tetragonal Cd4SnSe5 (space group I4/mmm, tetragonal) by DFT-PBEsol -> density of states within about 0.2 eV of the Fermi level 0.171 states/eV per atom
cubic TiRh2In (space group Fm-3m, cubic), lattice fixed to that of TiCu2In by rev-vdW-DF2 -> density of states within about 0.2 eV of the Fermi level 0.865 states/eV per atom, mean Fermi velocity 2.544 10⁵ m/s
B2 cobalt aluminide by optB86b-vdW -> density of states within about 0.2 eV of the Fermi level 0.416 states/eV per atom, Drude plasma energy (mean over directions) 3.999 eV, resistivity times mean free path, ρλ (mean over directions) 17.14 10⁻¹⁶ Ω m²
Mo2SiP (space group P-6m2) by DFT (LDA) -> density of states within about 0.2 eV of the Fermi level 0.433 states/eV per atom, mean Fermi velocity 4.546 10⁵ m/s
TiTaCu2 (space group P-6m2) by r2SCAN+rVV10 -> density of states within about 0.2 eV of the Fermi level 0.963 states/eV per atom
L10 AuCu (space group P4/mmm), +1% biaxial strain in the (001) plane by DFT-r2SCAN -> density of states within about 0.2 eV of the Fermi level 0.289 states/eV per atom, mean Fermi velocity 11.99 10⁵ m/s, Drude plasma energy (mean over directions) 8.916 eV, Drude plasma energy (in the basal plane) 9.062 eV, Drude plasma energy (along c) 8.616 eV, resistivity times mean free path, ρλ (mean over directions) 7.812 10⁻¹⁶ Ω m²
CoGe (space group Pm-3m) by DFT-r2SCAN -> density of states within about 0.2 eV of the Fermi level 0.250 states/eV per atom, mean Fermi velocity 8.028 10⁵ m/s, spin polarisation near the Fermi level 32.44 %, shear modulus (Hill average) 37.88 GPa, Young's modulus (Hill average) 105.9 GPa, elastic constant C11 265.3 GPa
NbIr3 (space group Pm-3m) by DFT-r2SCAN -> density of states within about 0.2 eV of the Fermi level 0.343 states/eV per atom, mean Fermi velocity 6.602 10⁵ m/s
cubic niobium carbide by DFT-PBE -> density of states within about 0.2 eV of the Fermi level 0.380 states/eV per atom, mean Fermi velocity 7.812 10⁵ m/s, Drude plasma energy (mean over directions) 7.319 eV, resistivity times mean free path, ρλ (mean over directions) 7.263 10⁻¹⁶ Ω m²
Hf2Ge (space group I4/mcm) by DFT-PBEsol -> density of states within about 0.2 eV of the Fermi level 0.388 states/eV per atom, Drude plasma energy (mean over directions) 3.799 eV, Drude plasma energy (in the basal plane) 2.882 eV, Drude plasma energy (along c) 5.166 eV, resistivity times mean free path, ρλ (mean over directions) 17.80 10⁻¹⁶ Ω m², resistivity times mean free path, ρλ (in the basal plane) 28.36 10⁻¹⁶ Ω m²
cubic Au (gold) (space group Fm-3m, cubic) by DFT-PBEsol -> density of states within about 0.2 eV of the Fermi level 0.284 states/eV per atom, mean Fermi velocity 13.37 10⁵ m/s, Drude plasma energy (mean over directions) 8.919 eV, resistivity times mean free path, ρλ (mean over directions) 8.382 10⁻¹⁶ Ω m²; vs observed: plasma energy = 8.6 eV (Drude model)
hexagonal vanadium diboride, under an applied pressure of 10 GPa by DFT-PBE -> density of states within about 0.2 eV of the Fermi level 0.375 states/eV per atom, mean Fermi velocity 5.243 10⁵ m/s